crystal; space group; system; functional; cell efficiency under the laser at 405 nm [%]; open-circuit voltage under the laser at 405 nm [V]; short-circuit current per watt under the laser at 405 nm [mA/W]; fill factor under the laser at 405 nm [%]
Ba2OSe; Pmmn; light: 405, lifetime: 1, gap: HSE06, bands: semilocal; a photovoltaic cell's simulation (drift-diffusion, with HSE06's gap and AMSET on r2SCAN's bands); 47.1; 2.33; 283; 71